Calculated properties

[DFT-r2SCAN] La2Pd2GeSb (P-6m2): G = 30.7 GPa, modulus of elasticity = 82.4 GPa, negative ratio of transverse to axial strain = 0.34, ρ_calc = 7.73 g cm⁻³, bulk modulus under hydrostatic loading = 83.1 GPa, universal anisotropic index = 0.33
[r2SCAN+rVV10] monoclinic C4H12N2S2Zn (C2/c): m_h* (∥ b) = 4.5 m₀, hole effective mass at 2° from the c axis = 5.2 m₀, hole mass 2° off the bc-plane normal = 23 m₀